Simulation summary

When FeNbN [P4/nmm] is calculated with DFT (r2SCAN), the total magnetic moment is 2.17 μB per formula unit. We ran DFT-PBEsol on Heusler FeNi2Si (remark: other calculations of this phase find no net moment) and found that its net moment m per formula unit is 3.00 μB.